Simulation summary

PBEsol run on Rb4HgSb2 (rubidium mercury antimonide) in R-3m, rhombohedral finished: volume of the unit cell (hexagonal axes, 21 atoms) = 1006 Å³
HSE06 run on La2Mn6Rh7TiO24 in P1, triclinic finished: volume of the unit cell (40 atoms) = 421.6 Å³